With r2SCAN meta-GGA, we obtain for Al₂Zn₂Sr in Fmmm a cell volume V (20 atoms) of 407.0 Å³.